Computed values

Q: What does r2SCAN+U give for cubic Cr4Cu3LaO12 (Im-3)?
A: The longitudinal sound velocity is 7.92 km/s, the transverse speed of sound is 4.47 km/s, the average sound speed v_avg is 4.97 km/s, the θ_Debye is 692 K and the amorphous limit of the lattice thermal conductivity is 2.0 W/m·K.